r2SCAN predicts that ZrIrB<sub>4</sub> (zirconium iridium boride) (Cmmm, no. 65) has a total spin moment per formula unit of 0.00 μB.

r2SCAN+U predicts that orthorhombic Na2CoGeO4 (Pmn21, orthorhombic) has a net moment of 0.00 μB per formula unit.